Computed values

Formula  Symmetry  Theory  Result
RuTiSi  No. 189  mBEEF  unit cell volume (9 atoms) 125.7 Å³; volume per atom 13.97 Å³
AuMg  No. 166  MACE-MPA-0 (machine-learned potential)  volume of the conventional unit cell (hexagonal axes) 108.0 Å³; number of formula units Z 3
CdAgKSe₂  No. 13  GGA-PBEsol  unit-cell volume (10 atoms) 279.9 Å³; volume per atom 27.99 Å³
AgHgTeBr  Pbam  r2SCAN+rVV10  volume of the unit cell (16 atoms) 485.8 Å³
Al₃Zn₆Au₂AgLa₁₂  No. 5  GGA-PBEsol  unit-cell volume 1234 Å³; number of formula units Z 2
WMo₃S₅Se₃  No. 156  PBE+D3(BJ)  volume of the conventional unit cell 218.0 Å³; number of formula units Z 1
In₂MoKF₆  No. 225  r²SCAN  cell volume V 739.5 Å³; number of formula units Z 4
WSnZnSe₅  No. 1  r2SCAN+rVV10  unit-cell volume 1527 Å³; number of formula units Z 8; volume per atom 23.86 Å³
PdMn₂Ge  No. 123  r2SCAN+rVV10  unit-cell volume 59.37 Å³; number of atoms in the cell 4
CuRu₃Ti₄  No. 69  GGA-PBEsol  unit cell volume 903.4 Å³; number of atoms in the cell 64
Ba3P3O10Cl  Pca21  PBE+D3  unit-cell volume 1136 Å³; number of atoms in the cell 68
AlAsO₃  No. 148  r2SCAN+rVV10  volume of the conventional unit cell (hexagonal axes) 369.3 Å³; number of formula units Z 6
Na2CdIrO4  P2/m  r²SCAN  cell volume V 95.60 Å³; number of atoms in the cell 8
Ti₅TaC₃  No. 157  PET-OMAD-S (machine-learned potential)  volume of the unit cell 117.4 Å³; number of formula units Z 1; volume per atom 13.05 Å³
TiCH  No. 216  r²SCAN  unit cell volume (12 atoms) 107.4 Å³
FeMnB₂  No. 26  r²SCAN  unit cell volume 66.48 Å³; number of formula units Z 2